We ran derived from a calculation of masses (PBEsol's bands fitted to HSE06's, without spin-orbit coupling) on LiSi₆S [R3̄m] and found that its limited electron density-of-states effective mass (HSE06) is 1.69 mₑ.